Simulation summary

Q: What does DFT (r2SCAN) give for Ca3Ta2O8 (C2/c)?
A: The vibrational free energy at 50 K is 65 meV/atom, the vibrational free energy at 100 K is 63 meV/atom, the vibrational free energy at 200 K is 53 meV/atom, the vibrational free energy at 298 K is 36 meV/atom, the vibrational free energy at 600 K is -54 meV/atom and the vibrational free energy at 1000 K is -229 meV/atom.

Task: estimate the r2SCAN+rVV10 result for MgC2S2O6F6 (Mg(OTf)2) (R-3).
Answer: vibrational free energy at 50 K 98 meV/atom, vibrational free energy at 100 K 96 meV/atom, vibrational free energy at 200 K 86 meV/atom, vibrational free energy at 298 K 69 meV/atom, vibrational free energy at 600 K -11 meV/atom and vibrational free energy at 1000 K -167 meV/atom

Q: What does r2SCAN+rVV10 give for HgZnTe2 (I-42d)?
A: The vibrational free energy at 50 K is 17 meV/atom, the vibrational free energy at 100 K is 9 meV/atom, the vibrational free energy at 200 K is -23 meV/atom, the vibrational free energy at 298 K is -67 meV/atom, the vibrational free energy at 600 K is -244 meV/atom and the vibrational free energy at 1000 K is -539 meV/atom.

Q: What does r2SCAN+U give for 2H-copper(I) chromite?
A: The vibrational free energy at 50 K is 70 meV/atom, the vibrational free energy at 100 K is 68 meV/atom, the vibrational free energy at 200 K is 60 meV/atom, the vibrational free energy at 298 K is 44 meV/atom, the vibrational free energy at 600 K is -40 meV/atom and the vibrational free energy at 1000 K is -206 meV/atom.

Task: estimate the r2SCAN+rVV10 result for Y3In3TiTe8 (R-3m).
Answer: vibrational free energy at 50 K 17 meV/atom, vibrational free energy at 100 K 9 meV/atom, vibrational free energy at 200 K -21 meV/atom, vibrational free energy at 298 K -63 meV/atom, vibrational free energy at 600 K -237 meV/atom and vibrational free energy at 1000 K -527 meV/atom

Q: What does r2SCAN+U give for Ba2YCr3O7 (Pmmm)?
A: The vibrational free energy at 50 K is 56 meV/atom, the vibrational free energy at 100 K is 54 meV/atom, the vibrational free energy at 200 K is 44 meV/atom, the vibrational free energy at 298 K is 25 meV/atom, the vibrational free energy at 600 K is -71 meV/atom and the vibrational free energy at 1000 K is -254 meV/atom.

Task: estimate the r2SCAN+U result for Ba8V7O22 (C2/m).
Answer: vibrational free energy at 50 K 58 meV/atom, vibrational free energy at 100 K 56 meV/atom, vibrational free energy at 200 K 42 meV/atom, vibrational free energy at 298 K 21 meV/atom, vibrational free energy at 600 K -82 meV/atom and vibrational free energy at 1000 K -274 meV/atom

Task: estimate the r2SCAN+rVV10 result for Cs6CaS4 (P63mc).
Answer: vibrational free energy at 50 K 17 meV/atom, vibrational free energy at 100 K 8 meV/atom, vibrational free energy at 200 K -25 meV/atom, vibrational free energy at 298 K -69 meV/atom, vibrational free energy at 600 K -249 meV/atom and vibrational free energy at 1000 K -548 meV/atom

Q: What does DFT (r2SCAN) give for GaN (gallium mononitride)?
A: The vibrational free energy at 50 K is 78 meV/atom, the vibrational free energy at 100 K is 77 meV/atom, the vibrational free energy at 200 K is 71 meV/atom, the vibrational free energy at 298 K is 57 meV/atom, the vibrational free energy at 600 K is -16 meV/atom and the vibrational free energy at 1000 K is -168 meV/atom.

Q: What does DFT (r2SCAN) give for perovskite sodium metaantimonate?
A: The vibrational free energy at 50 K is 66 meV/atom, the vibrational free energy at 100 K is 65 meV/atom, the vibrational free energy at 200 K is 57 meV/atom, the vibrational free energy at 298 K is 41 meV/atom, the vibrational free energy at 600 K is -43 meV/atom and the vibrational free energy at 1000 K is -211 meV/atom.

Q: What does DFT (r2SCAN) give for LaInPO (R-3m)?
A: The vibrational free energy at 50 K is 39 meV/atom, the vibrational free energy at 100 K is 36 meV/atom, the vibrational free energy at 200 K is 19 meV/atom, the vibrational free energy at 298 K is -7 meV/atom, the vibrational free energy at 600 K is -129 meV/atom and the vibrational free energy at 1000 K is -350 meV/atom.

Task: estimate the r2SCAN+rVV10 result for SrGe2P2 (R-3m).
Answer: vibrational free energy at 50 K 32 meV/atom, vibrational free energy at 100 K 29 meV/atom, vibrational free energy at 200 K 11 meV/atom, vibrational free energy at 298 K -18 meV/atom, vibrational free energy at 600 K -149 meV/atom and vibrational free energy at 1000 K -382 meV/atom